compound  space group  functional  field gradient Vzz (Rb) [×10²¹ V/m²]  field gradient's asymmetry (Rb)  quadrupole coupling size (Rb) [MHz]  highest NQR line (Rb) [MHz]
Rb3Dy3PaS8  R-3m, rhombohedral  r2SCAN+rVV10  -6.02  0.47  19.4  10.1